When tetragonal AlCu3Ge4La2 (P-4m2) is calculated with r²SCAN, the E_above_hull is 12 meV atom⁻¹, the cohesive energy Ec is 4.45 eV per atom, the DOS(EF) is 0.17 per eV per atom, the bare Sommerfeld coefficient is 3.9 mJ/(mol K²) and the ρ is 7.02 g/cm^3.